| Formula | Space group | System | Functional | Remark | Result |
|---|---|---|---|---|---|
| V4OF11 | No. 1 | - | r²SCAN+U | - | calculated Eg 1.27 eV |
| TiPbGe2O7 | No. 5 | - | HSE06+BSE | - | lowest direct exciton binding energy 0.781 eV; energy of the first bright exciton 3.148 eV; refractive index at 589 nm including excitonic effects 2.280 |
| PtSnTiSe6 | No. 156 | -1% uniaxial strain along [1-100] | r²SCAN+D3(BJ) | - | lattice parameter a 3.680 Å; unit cell dimension c 17.68 Å; volumetric mass density 6.651 g cm⁻³; mean nearest-neighbor separation 2.582 Å; minimum first-shell coordination distance d_min of Ti 2.573 Å; maximum first-shell bond length around titanium 2.588 Å |
| Ga8Cu2Ni | No. 12 | - | DFT (r2SCAN) | - | real permittivity ε′ at 633 nm -24; imaginary relative permittivity (2nk) at 633 nm 27 |
| Ba2AgTeO6 | I4/m | at 300 K | DFT (r2SCAN) | - | lattice thermal conductivity along the a axis 3.0 W m⁻¹ K⁻¹; κph ∥ b 3.0 W m⁻¹ K⁻¹; lattice thermal conductivity along the c axis 1.7 W m⁻¹ K⁻¹ |
| C12H28O4P2Se4 | P-1 | - | r²SCAN+rVV10 | - | formation enthalpy -0.35 eV per atom |
| Cr4AuS8 | No. 216 | - | DFT (r2SCAN) | - | average Bader volume of Au 22.7 Å³; average Bader volume of Cr 9.4 Å³; average Bader volume of S 22.8 Å³ |
| AlGaO3 | No. 155 | point defect Mg_Ga | DD-RSH-CAM | further charges may be stable | (+/0) defect level above the top of the valence band 1.58 eV; (+/0) defect level below the bottom of the conduction band 6.09 eV; (0/−) defect level above the top of the valence band 1.99 eV; (0/−) defect level below the bottom of the conduction band 5.68 eV |
| Pt(111)/Cr5B3(112), fit 3 | - | - | r²SCAN+rVV10 | - | ideal work of separation 5.42 J/m²; smallest cross-interface atomic separation 2.09 Å; contact potential Vc 0.798 eV |
| ScY2N3(103) slab | No. 71 | terminated by ScY2N3 over ScY2N3 | DFT (r2SCAN) | - | mean in-plane tensile surface stress 2.8 N/m |
| Ta2PbO6 | No. 123 | +2.25% uniaxial strain along [001] | DFT (r2SCAN) | doubtful: two programs disagree under PBEsol | min. optical phonon freq. at Γ (imag. as negative) -100.7 cm⁻¹ |
| SnGa4Sb2Se(101) slab | No. 121 | terminated by Ga over Se and, on the other side, terminated by Sb over Ga and Sn | r²SCAN+rVV10 | - | averaged surface energy E_surf 0.72 J/m²; mean tensile surface stress averaged over in-plane directions 1.2 N/m |
| β-Si3N4 | - | C_Si–Mg_Si pair | hybrid DFT (HSE06) | some electrons of C_Si–Mg_Si(-4) may be the host's own; C_Si–Mg_Si(-4) may not be converged; C_Si(-4) can rearrange into a lower defect; some electrons of C_Si(-4) may be the host's own; C_Si(-4) may not be converged | E_bind for EF at the CBM (energy released on pairing) -1.77 eV |
| Ta4IrRuAl6 | P-3m1 | - | BEEF-vdW | doubtful: it includes the strain energy of another functional's geometry | formation enthalpy -0.51 eV per atom |
| Cs3SnGe2Br9 | P-3m1 | - | r²SCAN+rVV10 | - | EFG Vzz (Sn) -0.165 ×10²¹ V/m²; EFG asymmetry (Sn) 0.00; EFG Vzz (Ge) -0.038 ×10²¹ V/m²; EFG asymmetry (Ge) 0.00; Ge quadrupolar coupling constant CQ (absolute value) 0.180 MHz; highest zero-field quadrupole resonance frequency of the Ge nuclei 0.030 MHz |
| Al3Au2RhZr3 | No. 189 | - | DFT (r2SCAN) | - | mean Bader effective charge QB of Zr 1.67 e; mean Bader effective charge QB of Rh -3.56 e; mean Bader effective charge QB of Au -2.88 e; mean Bader effective charge QB of Al 1.43 e |
| CuCo2Sc5 | No. 140 | - | r²SCAN + spin-orbit coupling | - | magnetic anisotropy constant K 0.10 MJ/m³; magnetocrystalline anisotropy (MCA) 0.046 meV per magnetic atom |
| Be2SiC2 | P42/nmc | - | DFT (r2SCAN) | - | formation enthalpy -0.10 eV per atom |
| CuSrBaO2Se | No. 139 | +1.5% biaxial strain in the (001) plane, other dimensions held | DFT (r2SCAN) | - | min. optical phonon freq. at Γ (imag. as negative) 78.96 cm⁻¹ |
| TlSb3F18 | No. 147 | - | r²SCAN+rVV10 shifted to the HSE06 gap | - | refractive index in the long-wavelength limit 1.49; high-frequency dielectric constant 2.23; optical constant n at 589 nm 1.51; Δn (long-wavelength limit) 0.007; optical birefringence at 589 nm 0.008; Abbe value 53 |
| BaTe2 | I4/mcm | - | r²SCAN + spin-orbit coupling | The undoped crystal's own electrons and holes change the coefficient by 10 μV/K or more up to 10¹⁸ per cm³ at 600 K and up to 10¹⁹ at 900 K, and the second set's often at heavier doping and lower temperature too. Those values hang on the gap, and on giving electrons and holes the same relaxation time. r2SCAN usually makes a gap too narrow. HSE06 gives these bands a gap of 1.06 eV | undoped Seebeck coefficient at 600 K in the density-of-states scattering model 495 uV/K; undoped Seebeck coefficient at 900 K in the density-of-states scattering model 347 uV/K |
| Mn5V4Nb(110) slab | No. 123 | 6.1 Å film | DFT-PBEsol | doubtful | N(E) within ~0.2 eV of EF 1.014 states/eV per atom; electron spin polarization in an energy window around EF -25.17 %; largest local spin magnetic moment μ_spin 1.606 μB |
| GaCo4Y4 | No. 12 | - | r²SCAN+rVV10 | the magnetic order is undecided | net magnetization 0.00 μ_B/atom |
| calcite-type GaBO3 | R-3c | - | DFT (r2SCAN) | - | photon energy at which the absorption coefficient reaches 10 μm⁻¹ 6.827 eV; reflectivity R(λ = 589 nm) 8.770 %; optical constant n at 589 nm 1.841; k at 589 nm 0.000; optical constant n at 193 nm 2.186; k at 193 nm 0.093 |
| PtNi4Sc5 | No. 123 | - | DFT (r2SCAN) | - | resistivity–mean free path product along the worst axis 9.17 ×10⁻¹⁶ Ω m² |
| petedunnite (ZnCaSi2O6) | - | point defect Al_Si | r²SCAN with HSE06 band edges | - | E_ZPL (electron capture, initial charge 0) 4.45 eV; lattice relaxation energy for electron capture by the 0 charge state 1.18 eV; mean phonon energy Eph for capture of an electron by the 0 charge state 68 meV; S (Huang–Rhys, lower bound) for e⁻ capture at q = 0 17.3; classical electron capture barrier for charge state 0 2.28 eV; photoluminescence peak energy for radiative recombination of a conduction-band electron with the defect in charge state 0 3.27 eV |
| PtPd6Ge | No. 65 | - | DFT (r2SCAN) | - | intraband plasma frequency 3.91 eV; root-mean-square Fermi velocity 3.13 ×10⁵ m/s; λ × ρ0 12.0 ×10⁻¹⁶ Ω m²; lowest Drude plasma frequency 3.66 eV; maximum plasma frequency 4.05 eV; ρλ along the most favorable axis 10.4 ×10⁻¹⁶ Ω m² |
| PbMg2 | No. 62 | - | DFT (r2SCAN) | - | CIELAB lightness 85; CIE 1976 a* coordinate -1; color parameter b* -2; CIELAB chroma 2 |
| C17H14N2O4 | No. 2 | - | r²SCAN+rVV10 | - | formation enthalpy -0.19 eV per atom |
| PtS2 | No. 14 | - | r²SCAN+rVV10 | - | hole effective mass along the b axis 0.49 m_0; mh* (6° from c*) 0.54 m_0; hole mass 6° off the a-axis 1.6 m_0 |
| Cu2LiSbS4 | No. 121 | - | DFT (r2SCAN) | without LO-TO splitting | maximum zone-center phonon frequency (no LO-TO splitting) 387 cm⁻¹ |
| CaNa2F4 | No. 141 | - | r²SCAN shifted to the HSE06 gap | - | absorption threshold for vertical transitions at α = 1 μm⁻¹ 8.92 eV; calculated absorption threshold measured from the band-gap energy 0.03 eV; absorption threshold for vertical transitions at α = 10 μm⁻¹ 9.56 eV; direct optical absorption coefficient α at λ = 589 nm 0.00 per μm; ideal PCE at 0.5 μm absorber thickness (direct transitions only) 0.0 % |